Calculated properties

Al3PAs2 (P3m1, no. 156), under 2 GPa pressure; DFT (PBEsol); volume: 21.5 Å³ per atom
MoZrN2 (P-6m2); DFT (PBEsol); energy of formation: -1.27 eV per atom
TiCrAs2 (P-3m1), double counting: fixed, kelvin: 600; PBEsol+DMFT at 600 K with a fixed double counting, paramagnetic; paramagnet's gap by DMFT: 0.0 eV; paramagnet's largest lasting local moment along one axis by DMFT: 3.1 μB; largest instantaneous local moment along one axis by DMFT: 3.36 μB
NaNbBr3Cl5 (P1); r2SCAN+rVV10; static permittivity: 13.3